First-principles data

We ran PBE on Al3P2As (No. 44) and found that its unit-cell volume is 260.5 Å³ and its number of atoms in the cell is 12.
When CsLi2CeCl6 (cesium lithium cerium chloride) (No. 148) is calculated with PBE0, the cell volume V (hexagonal axes, 30 atoms) is 986.3 Å³.
We ran SevenNet-l3i5 (machine-learned potential) on PbAl2TiO6 (lead aluminum titanium oxide) (No. 155) and found that its volume of the conventional unit cell (hexagonal axes) is 314.8 Å³, its number of formula units Z is 3 and its volume per atom is 10.49 Å³.
We ran r2SCAN+rVV10 on Sn7Te8 (tin telluride) (No. 123) and found that its unit cell volume is 483.6 Å³ and its number of atoms in the cell is 15.